DFT results

* Al3Co2Cu3Ir [#42]: r2SCAN unit-cell volume (36 atoms) 436.8 Å³
* Bi2MgO6 [#162]: PBEsol unit-cell volume 116.2 Å³, number of formula units Z 1
* LaAlS3 [R-3c]: rSCAN unit-cell volume (hexagonal axes) 611.3 Å³, number of atoms in the cell 30
* Bi2FO3 [#224]: r2SCAN+rVV10 unit-cell volume (12 atoms) 171.1 Å³
* Li24O33V8 [#8]: r2SCAN unit-cell volume (130 atoms) 1360 Å³, volume per atom 10.46 Å³
* Br6LiRb2Rh [#58]: r2SCAN+rVV10 unit-cell volume (20 atoms) 570.2 Å³
* K2ClBr [R-3m]: PBEsol unit-cell volume (hexagonal axes, 12 atoms) 393.2 Å³, volume per atom 32.77 Å³
* O6PmPtRa2 [#225]: r2SCAN unit-cell volume 629.6 Å³, number of formula units Z 4, volume per atom 15.74 Å³